{"compound": "orthorhombic Li2CuIBr2", "space_group": "Cmc2_1, orthorhombic", "method": "r2SCAN+rVV10 shifted to the HSE06 gap", "refractive index at long wavelengths": 1.85, "electronic permittivity": 3.41, "refractive index at 589 nm": 1.89, "birefringence at long wavelengths": 0.037, "birefringence at 589 nm": 0.043, "Abbe number": 29}
{"compound": "orthorhombic Ba2BiInSe5", "space_group": "Cmc2_1, orthorhombic", "system": "p-type carriers", "method": "HSE06 + SOC", "highest power factor over relaxation time (300 K) [×10¹⁰ W/(m K² s)]": 9.0, "highest power factor over relaxation time (600 K) [×10¹⁰ W/(m K² s)]": 17, "highest power factor over relaxation time (900 K) [×10¹⁰ W/(m K² s)]": 21}
{"compound": "monoclinic LuYO3", "space_group": "C2, monoclinic", "method": "r2SCAN meta-GGA", "remark": "signs depend on the cell's orientation", "Pockels coefficient (r32) [pm/V]": -0.23, "Pockels coefficient (r22) [pm/V]": -0.12, "Pockels coefficient (r43) [pm/V]": -0.09, "Pockels coefficient (r61) [pm/V]": 0.07, "Pockels coefficient (r12) [pm/V]": 0.06, "Pockels coefficient (r52) [pm/V]": -0.01}
{"compound": "CoNi", "space_group": "C2/m", "method": "r2SCAN meta-GGA", "unscreened plasma energy of free electrons [eV]": 6.91, "least unscreened plasma energy over polarisations [eV]": 6.61, "plasmonic quality −ε1/ε2 at 633 nm": 0.46, "sunlight absorbed by an opaque piece [%]": 29, "daylight through a 10 nm film [%]": 15, "width of hyperbolic range [eV]": 0.00}
{"compound": "orthorhombic Bi2MnHfS6", "space_group": "Pbcn, orthorhombic", "method": "r2SCAN+rVV10", "formation energy [eV/atom]": -0.97}
{"compound": "tetragonal Ti4RhAu", "space_group": "P4/mmm, tetragonal", "method": "WC", "formation energy [eV/atom]": -0.50}
{"compound": "cubic TiMnPtAl", "space_group": "F-43m, cubic", "method": "r2SCAN meta-GGA", "cohesive energy with spin-orbit coupling [eV/atom]": 4.86}
{"compound": "C26H20N2O2S4", "space_group": "P-1", "method": "HSE06 hybrid DFT", "calculated band gap [eV]": 1.51}
{"compound": "tetragonal Ta4Nb3Pt", "space_group": "P4/mmm, tetragonal", "method": "r2SCAN meta-GGA", "states at the Fermi level per eV per atom of its element (Ta 5d)": 0.51, "states at the Fermi level per eV per atom of its element (Nb 4d)": 0.61, "states at the Fermi level per eV per atom of its element (Pt 5d)": 0.18}
{"compound": "tetragonal Ba2Sc2O5", "space_group": "P4/mmm, tetragonal", "method": "r2SCAN shifted to the HSE06 gap", "refractive index at long wavelengths": 1.97, "electronic permittivity": 3.90, "refractive index at 589 nm": 2.02, "birefringence at long wavelengths": 0.002, "birefringence at 589 nm": 0.001, "Abbe number": 33}
{"compound": "tetragonal BaAuZn2Si", "space_group": "I4mm, tetragonal", "method": "r2SCAN meta-GGA", "lowest optical phonon at the zone centre (negative if imaginary) [cm⁻¹]": 82.92}
{"compound": "orthorhombic ordered Sn0.5Ge0.5O2", "space_group": "Cmmm, orthorhombic", "system": "(010) face", "method": "r2SCAN meta-GGA", "surface ionization energy [eV]": 7.61}
{"compound": "rhombohedral RhTe6Br3", "space_group": "R-3c, rhombohedral", "system": "(11-20) face, Br-terminated, with Te2Br2 beneath, from the bulk band edges", "method": "r2SCAN+rVV10", "surface electron affinity [eV]": 4.79}
{"compound": "BiS2", "space_group": "C2/m", "method": "r2SCAN+rVV10", "electron mass (along b) [m_e]": 0.18, "electron mass (at 9° from the normal to the bc plane) [m_e]": 0.40, "electron mass (at 9° from c) [m_e]": 3.4}
{"compound": "cubic In2GeF6", "space_group": "Fm-3m, cubic", "method": "r2SCAN meta-GGA", "energy above hull [meV/atom]": 171, "cohesive energy [eV/atom]": 3.87, "density [g/cm³]": 4.47}
{"compound": "Mg4ZnSeTe4", "space_group": "I-4m2", "method": "r2SCAN meta-GGA", "calculated smallest direct gap [eV]": 2.410}